First-principles data

compound; symmetry; theory; result
cubic NbPtCuZn; F-43m; r2SCAN; "unscreened free-carrier plasma energy ħω_p 1.52 eV; lowest bulk plasmon energy 14.60 eV; interband absorption onset energy 0.46 eV; plasmonic quality factor −ε1/ε2 at 633 nm 0.19; solar absorptance at zero transmittance 43 %; luminous transmittance of a 10 nm thick film 20 %"
tetragonal ScCoRh2B; P4/mmm; r2SCAN; "unscreened free-carrier plasma energy ħω_p 2.66 eV; minimum unscreened plasma energy over polarizations 2.38 eV; lowest bulk plasmon energy 14.72 eV; solar absorptance at zero transmittance 46 %; luminous transmittance of a 10 nm thick film 14 %; hyperbolic bandwidth 0.00 eV"